trigonal BaGeIrO6 (P312) by r2SCAN meta-GGA → formation energy -1.70 eV atom⁻¹
orthorhombic Cs4AuH3 (Fmmm) by r2SCAN meta-GGA (remark: doubtful: it includes the strain energy of another functional's geometry) → formation energy -0.25 eV atom⁻¹
orthorhombic Al4AsSb3 (Pmm2) by GGA-PBEsol → formation energy -0.18 eV atom⁻¹
La3PTe2 (P-3m1) by r2SCAN+rVV10 → formation energy -1.88 eV atom⁻¹
TmZn12 (I4/mmm) by r2SCAN meta-GGA → formation energy -0.20 eV atom⁻¹
Cu2ZnGeS4 (Aem2) by HSE06 hybrid DFT → formation energy -0.57 eV atom⁻¹
trigonal LaMg3InAs4 (P3m1) by r2SCAN+rVV10 → formation energy -0.89 eV atom⁻¹
NaCl-type zinc polonide by PET-MAD-S 1.6 (machine-learned potential) → formation energy -0.10 eV atom⁻¹
tetragonal In2SiTe (I-42d) by r2SCANh → formation energy -0.20 eV atom⁻¹
(La0.25Gd0.75)2O3 (P-3m1), random solid solution by r2SCAN meta-GGA → formation energy -3.68 eV atom⁻¹
cubic CuInGa4O8 (F-43m) by HSE06 hybrid DFT (remark: doubtful: it includes the strain energy of another functional's geometry) → formation energy -1.71 eV atom⁻¹
SnW2Se6 (C2/m) by r2SCAN+rVV10 → formation energy -0.45 eV atom⁻¹